Calculated properties

compound  space group  method  volume of the conventional unit cell (18 atoms) [Å³]
Tl₂PtBr₅Cl  I4mm, #107  WC  494.1